Simulation summary

Formula	Space group	Theory	rms displacement u_rms of Ca along [100] at T = 298 K [Å]	r.m.s. amplitude of vibration of calcium parallel to the b axis at 298 K [Å]	√⟨u_c²⟩ of Ca at 298 K [Å]	rms displacement u_rms of Sc along [100] at T = 298 K [Å]	r.m.s. amplitude of vibration of scandium parallel to the b axis at 298 K [Å]	√⟨u_c²⟩ of Sc at 298 K [Å]
CaScO(BO3)	Pnma	r²SCAN	0.071	0.076	0.086	0.069	0.069	0.091